DFT results

Compound & Space group & Case & Theory & Remark & Result \\
\hline
Ba1 Mg1 Si1 & Pnma & n-type carriers & HSE06+SOC & - & peak thermoelectric power factor per relaxation time at 300 K for a thermopower magnitude of 100 μV/K or more 5.4 ×10¹⁰ W/(m K² s); peak thermoelectric power factor per relaxation time at 600 K for a thermopower magnitude of 100 μV/K or more 24 ×10¹⁰ W/(m K² s) \\
Zn1 Zr1 & Pm$\bar{3}$m & n-type carriers & HSE06+SOC & - & highest power factor normalised by the relaxation time at 300 K 20 ×10¹⁰ W/(m K² s); highest power factor normalised by the relaxation time at 600 K 34 ×10¹⁰ W/(m K² s); highest power factor normalised by the relaxation time at 900 K 27 ×10¹⁰ W/(m K² s) \\
RbIn3Cr2O8(OH)6 & R-3m & holes & HSE06+SOC & - & highest power factor normalised by the relaxation time at 300 K 8.3 ×10¹⁰ W/(m K² s); highest power factor normalised by the relaxation time at 600 K 13 ×10¹⁰ W/(m K² s); highest power factor normalised by the relaxation time at 900 K 15 ×10¹⁰ W/(m K² s) \\
YB2C2 & P4/mbm & electrons & r2SCAN+SOC & The undoped crystal's own electrons and holes change the coefficient by 10 μV/K or more up to 10²⁰ per cm³ at 300 K, up to 10²¹ at 600 K and up to 10²¹ at 900 K, and the second set's often at heavier doping and lower temperature too. Those values hang on the overlap, and on giving electrons and holes the same relaxation time. r2SCAN can close a real gap. HSE06 gives these bands no gap & highest power factor normalised by the relaxation time at 300 K 1.2 ×10¹⁰ W/(m K² s); highest power factor normalised by the relaxation time at 600 K 5.1 ×10¹⁰ W/(m K² s); highest power factor normalised by the relaxation time at 900 K 9.9 ×10¹⁰ W/(m K² s) \\